DFT results

Crystal & Symmetry & Functional & Average sound velocity v$_{m}$ [km s⁻¹] & Maximum sound velocity over all directions [km s⁻¹] & Slowest speed of sound in any crystal direction [km s⁻¹] & Acoustic impedance Z (polycrystal) [MRayl] & κ$_{min}$ (Cahill, 300 K) [W/m·K] \\
\hline
AgMnO$_{2}$ (silver manganese oxide) & C2/m, monoclinic & r2SCAN+U & 2.43 & 7.48 & 1.12 & 33.0 & 0.90 \\